crystal; symmetry; system; theory; remark; result; observed
Co2MnSi; P4/mmm; -; r2SCAN meta-GGA; -; net spin moment 1.25 μ_B/atom; Co2MnSi (full-Heusler, Fm-3m): saturation moment per atom = 1.27 μB (bulk)
Zr2MgO5; C2/c, monoclinic; -; r2SCAN meta-GGA; -; formation energy per atom -3.46 eV atom⁻¹; -
In2Sc2Rb2O7; P-31m, trigonal; -; r2SCAN meta-GGA; -; electron band mass 0.51 m0; -
chalcopyrite MgGeSb2; -; Ge monovacancy (V_{Ge}), Δμ at the growth limit of lowest defect ΔHf; r²SCAN+rVV10 with HSE06 band edges; further charges may be stable; "formation energy in the +1 charge state with the Fermi level at the valence band maximum 2.14 eV; formation energy in the 0 charge state with the Fermi level at the valence band maximum 1.31 eV; formation energy in the -1 charge state with the Fermi level at the valence band maximum 2.26 eV; formation energy in the -2 charge state with the Fermi level at the valence band maximum 2.61 eV; formation energy in the -3 charge state with the Fermi level at the valence band maximum 3.75 eV; formation energy in the -4 charge state with the Fermi level at the valence band maximum 4.97 eV"; -